At the r²SCAN + spin-orbit coupling level, WMoTe₂Se₂ (P3m1, #156) shows a conduction-band spin splitting Δ_c of 18 meV.